{"formula": "RbKMg2H6", "sg": "P4/mmm", "xc": "r²SCAN", "energy above the convex hull [meV atom⁻¹]": 5, "cohesive energy of the solid [eV per atom]": 2.25, "ρ [g/cm³]": 2.25}
{"formula": "Mo4Bi2LiRbO16", "sg": "C2/c, No. 15", "xc": "r²SCAN", "energy above the convex hull [meV atom⁻¹]": 0.0, "cohesive energy of the solid [eV per atom]": 5.17, "ρ [g/cm³]": 5.66, "E_form (SOC) [eV per atom]": -2.002}
{"formula": "WNbRbO6", "sg": "Imma, No. 74", "xc": "r²SCAN", "energy above the convex hull [meV atom⁻¹]": 13, "cohesive energy of the solid [eV per atom]": 6.18, "ρ [g/cm³]": 5.46, "E_form (SOC) [eV per atom]": -2.598}
{"formula": "hexagonal GaInO3", "sg": "P63/mmc, No. 194", "xc": "r²SCAN", "energy above the convex hull [meV atom⁻¹]": 0.0, "cohesive energy of the solid [eV per atom]": 4.72, "ρ [g/cm³]": 6.71}
{"formula": "CoNiLiF6", "sg": "P42nm, No. 102", "xc": "r2SCAN+U", "energy above the convex hull [meV atom⁻¹]": 0.0, "ρ [g/cm³]": 4.14}
{"formula": "delta-zinc dicyanoaurate", "xc": "r²SCAN", "energy above the convex hull [meV atom⁻¹]": 281, "cohesive energy of the solid [eV per atom]": 5.04, "ρ [g/cm³]": 4.52, "E_form (SOC) [eV per atom]": 0.224}
{"formula": "TbTlTe2", "sg": "R-3m, No. 166", "xc": "r2SCAN+rVV10", "remark": "4f levels left out", "energy above the convex hull [meV atom⁻¹]": 0.0, "ρ [g/cm³]": 7.52, "E_form (SOC) [eV per atom]": -1.205, "experimental value": "density = 7.31 g/cm³ (α-NaFeO2 type, X-ray density)"}
{"formula": "CrCl3·6H2O", "sg": "C2/c", "xc": "r2SCAN+U+rVV10", "energy above the convex hull [meV atom⁻¹]": 0.0, "ρ [g/cm³]": 1.96, "experimental value": "density = 1.835 g/cm³ (bright green isomer, (Cr(H2O)4Cl2)Cl.2H2O, 298 K)"}